Computed values

Calculations on lithium orthogermanate (Li4GeO4) (space group No. 63) with r2SCAN yield a unit-cell volume (36 atoms) of 342.0 Å³.